crystal  symmetry  functional  result
LaAsP4  No. 11  r2SCAN meta-GGA  La phonon band center 106 cm-1; As phonon band center 153 cm-1; P phonon band center 293 cm-1
LiCrW2O8  C2/c  r2SCAN+U  Li phonon band center 287 cm-1; Cr phonon band center 309 cm-1; W phonon band center 197 cm-1; O phonon band center 490 cm-1
Al6C3N2  No. 166  r2SCAN meta-GGA  Al phonon band center 383 cm-1; C phonon band center 661 cm-1; N phonon band center 538 cm-1
Be3P2  No. 137  r2SCAN meta-GGA  Be phonon band center 432 cm-1; P phonon band center 291 cm-1
CuCaP  No. 194  r2SCAN meta-GGA  Ca phonon band center 178 cm-1; Cu phonon band center 151 cm-1; P phonon band center 255 cm-1
C4H7ON  P-1  r2SCAN+rVV10  C phonon band center 851 cm-1; H phonon band center 1695 cm-1; O phonon band center 473 cm-1; N phonon band center 731 cm-1
Li2O  No. 62  r2SCAN meta-GGA  Li phonon band center 448 cm-1; O phonon band center 370 cm-1
NbCuTe2  No. 11  r2SCAN meta-GGA  Cu phonon band center 140 cm-1; Nb phonon band center 168 cm-1; Te phonon band center 127 cm-1
BaCo2P2O8  No. 14  r2SCAN+U  Ba phonon band center 86 cm-1; Co phonon band center 209 cm-1; P phonon band center 638 cm-1; O phonon band center 493 cm-1
xenotime ErPO4  -  r2SCAN meta-GGA  Er phonon band center 148 cm-1; P phonon band center 656 cm-1; O phonon band center 523 cm-1
InSe  No. 58  r2SCAN+rVV10  In phonon band center 110 cm-1; Se phonon band center 141 cm-1
SrH4P2O6  No. 2  r2SCAN+rVV10  Sr phonon band center 139 cm-1; H phonon band center 1536 cm-1; P phonon band center 575 cm-1; O phonon band center 476 cm-1